Calculated properties

According to DFT (r2SCAN), AlCu3Zn4 (#12) has a ρλ figure of merit along the worst transport axis of 11.0 ×10⁻¹⁶ Ω m².

According to DFT (r2SCAN), Ag2Se6Sn3 (#12) has a ρλ figure of merit along the worst transport axis of 35.8 ×10⁻¹⁶ Ω m².

According to DFT (r2SCAN), Mn2Ru4Y3 (#2) has a ρλ figure of merit along the worst transport axis of 33.5 ×10⁻¹⁶ Ω m² and a degree of spin polarization of the current of 9 %.

According to DFT (r2SCAN), AlCuTi (#63) has a ρλ figure of merit along the worst transport axis of 22.7 ×10⁻¹⁶ Ω m² and a degree of spin polarization of the current of 17 %.

At the DFT (r2SCAN) level, F6KRb2Zn (#87) shows a ρλ figure of merit along the worst transport axis of 54.2 ×10⁻¹⁶ Ω m² and a degree of spin polarization of the current of -100 %.

At the DFT (r2SCAN) level, Ca2Cu2Ge (C2/c) shows a ρλ figure of merit along the worst transport axis of 77.0 ×10⁻¹⁶ Ω m².

At the DFT (r2SCAN) level, Au6Cu2Mn (#12) shows a ρλ figure of merit along the worst transport axis of 19.3 ×10⁻¹⁶ Ω m².

According to r2SCAN+rVV10, In3LaTe4 (#166) has a ρλ figure of merit along the worst transport axis of 315 ×10⁻¹⁶ Ω m².

At the DFT (r2SCAN) level, PSbSc4Se2 (#10) shows a ρλ figure of merit along the worst transport axis of 24.7 ×10⁻¹⁶ Ω m².

According to DFT (r2SCAN), Sr12RhAu6 (R-3) has a ρλ figure of merit along the worst transport axis of 52.6 ×10⁻¹⁶ Ω m².

At the r2SCAN+rVV10 level, La4Y3ScTe8 (R-3m) shows a ρλ figure of merit along the worst transport axis of 16.2 ×10⁻¹⁶ Ω m².

According to DFT (r2SCAN), Ti2PdC (P63/mmc) has a ρλ figure of merit along the worst transport axis of 12.3 ×10⁻¹⁶ Ω m².

At the DFT (r2SCAN) level, BiNbSn (#70) shows a ρλ figure of merit along the worst transport axis of 33.3 ×10⁻¹⁶ Ω m².

At the DFT (r2SCAN) level, SSc6Se2 (#14) shows a ρλ figure of merit along the worst transport axis of 37.8 ×10⁻¹⁶ Ω m².

At the DFT (r2SCAN) level, PtYbZn (#62) shows a ρλ figure of merit along the worst transport axis of 20.0 ×10⁻¹⁶ Ω m².

At the DFT (r2SCAN) level, HfRuSi2 (#71) shows a ρλ figure of merit along the worst transport axis of 50.9 ×10⁻¹⁶ Ω m².